DFT results

DFT (r2SCAN) run on FeCo5In4 (P4/mmm) finished: imaginary part of the interband dielectric function at 0.5 eV = 27, imaginary part of the interband dielectric function at 0.75 eV = 19, imaginary part of the interband dielectric function at 1 eV = 21, imaginary part of the interband dielectric function at 1.25 eV = 21, imaginary part of the interband dielectric function at 1.5 eV = 22, imaginary part of the interband dielectric function at 2 eV = 21
DFT (r2SCAN) run on AuCu3-type YPt3 finished: electronic density of states at the Fermi level N(EF) = 0.72 per eV per atom
r2SCAN+rVV10 run on C11H14CuN4O7 (P-1) finished: EFG tensor eigenvalue Vzz for Cu = -7.85 ×10²¹ V/m², asymmetry parameter of the electric field gradient at Cu = 0.62, magnitude of e²qQ/h at the Cu site = 41.8 MHz, highest Cu NQR frequency = 22.2 MHz
r2SCAN and r2SCAN+rVV10 run on HgGeSe (Pmn21) finished: εs = 19
hybrid DFT (HSE06) run on FrKCl2 (R-3m) finished: heat of formation = -2.0 eV per atom
DFT (r2SCAN) run on Pd4Cu3Zn (I4/mmm) finished: electronic density of states at the Fermi level N(EF) = 0.23 per eV per atom
r2SCAN+rVV10 run on GePH (Cmc2_1) finished: energy above the hull (EAH) = 72 meV/atom, cohesive energy per atom = 3.26 eV per atom, ρ = 3.36 g/cm3
DFT (r2SCAN) run on YbCu2 (Fd-3m) (remark: doubtful: two programs disagree under PBEsol) finished: heat of formation = -0.3 eV per atom
hybrid DFT (HSE06) run on Ag3AsTe2S2 (C2) finished: calculated direct band gap = 1.09 eV, calculated Eg (with SOC) = 1.08 eV
DFT (r2SCAN) run on (010) Cu2AuGa surface (Pmmn), outermost layer AuGa, subsurface 2 Cu and, on the other side, outermost layer 2 Cu, subsurface AuGa finished: surface energy γ̄ (mean of top and bottom surfaces) = 1.15 J/m^2, average isotropic surface stress (positive = tensile) = 0.9 N/m
DFT (r2SCAN) run on Zr2S3 (C2/m) finished: reflectance at a wavelength of 450 nm = 18 %, reflectance at a wavelength of 550 nm = 24 %, reflectance at a wavelength of 633 nm = 44 %, reflectance at a wavelength of 650 nm = 47 %
DFT (r2SCAN) run on Ba3RuH6O (P4/mbm) finished: total magnetic moment per atom = 0.0 μ_B/atom